Simulation summary

TaCsOBr3Cl (P1) by PBEsol => unit cell volume 200.9 Å³, number of atoms in the cell 7, volume per atom 28.70 Å³
rhombohedral Zr<sub>2</sub>InN (R3m, #160) by MS-B86bl => unit-cell volume (hexagonal axes) 209.8 Å³, number of formula units Z 3
hexagonal Ca<sub>3</sub>ReH<sub>7</sub> (P6<sub>3</sub>/mmc, #194) by r2SCAN => unit cell volume 283.6 Å³, number of atoms in the cell 22
Ag2Al2Se2TeS (P1) by MACE-MPA-0 (machine-learned potential) => volume of the conventional unit cell 207.5 Å³, number of formula units Z 1, volume per atom 25.93 Å³
tetragonal Hf<sub>3</sub>TiFe<sub>4</sub> (P4/mmm, #123) by r2SCAN => cell volume V 116.9 Å³, number of formula units Z 1, volume per atom 14.61 Å³
monoclinic Hf<sub>3</sub>Ta<sub>2</sub>AlC<sub>2</sub> (Cm, #8) by PBEsol => unit cell volume (Z = 2) 252.8 Å³, volume per atom 15.80 Å³
orthorhombic Mg<sub>5</sub>Ag<sub>6</sub>Ga (Immm, #71) by r2SCAN => cell volume V (Z = 2) 424.3 Å³
tetragonal KCo<sub>2</sub>Se<sub>2</sub> (I4/mmm, #139) by r2SCAN (remark: doubtful: it relaxed to a cell whose proportions differ from the given one's by over 8%) => unit cell volume 208.3 Å³, number of formula units Z 2, volume per atom 20.83 Å³
monoclinic sodium nickel oxide by vdW-DF2 => conventional cell volume 85.60 Å³, number of atoms in the cell 8
Li2TlGaTe4 (I-4) by PBEsol => cell volume V 501.0 Å³, number of formula units Z 2
monoclinic palladium sulfate (C2/c, #15) by r2SCAN (remark: doubtful: it relaxed to a cell whose proportions differ from the given one's by over 8%) => unit cell volume 340.7 Å³, number of atoms in the cell 24
V2Pd5Pt5 (C2/m) by r²SCAN+rVV10 => unit cell volume (24 atoms) 349.2 Å³, volume per atom 14.55 Å³